r2SCAN meta-GGA run on Sr2Pt4AuGe3 [No. 115] finished: ε2^inter(3 eV) = 8.8, ε2^inter(5 eV) = 5.7
r2SCAN meta-GGA run on HfP2 [No. 62] finished: ε2^inter(0.5 eV) = 22, ε2^inter(0.75 eV) = 26, ε2^inter(1 eV) = 30, ε2^inter(1.25 eV) = 22, ε2^inter(1.5 eV) = 17, ε2^inter(2 eV) = 16
r2SCAN meta-GGA run on Co3GaAl2 [No. 123] finished: ε2^inter(3 eV) = 10, ε2^inter(5 eV) = 8.6
r2SCAN meta-GGA run on Ca2Ag2Ga [No. 12] finished: ε2^inter(0.5 eV) = 93, ε2^inter(0.75 eV) = 52, ε2^inter(1 eV) = 33, ε2^inter(1.25 eV) = 21, ε2^inter(1.5 eV) = 17, ε2^inter(2 eV) = 13